Calculated properties

crystal	symmetry	method	result
tetragonal Sc5Mg2Pd2Pt	No. 127	r2SCAN meta-GGA	Fermi-level DOS including spin-orbit effects 0.63 per eV per atom
Ni5PtZn6	Cmmm	r2SCAN meta-GGA	Fermi-level DOS including spin-orbit effects 0.27 per eV per atom; cohesive energy with SOC 3.37 eV/atom